Computed values

At the r2SCAN meta-GGA level, a (0001) slab of C2 Tl1 Zr3 [P6$_{3}$/mmc] shows an adsorption energy of O by r2SCAN of -3.47 eV.
According to r2SCAN meta-GGA, α-diplatinum silicide (remark: +0.19 eV on another face) has an adsorption energy of O by r2SCAN of 0.62 eV.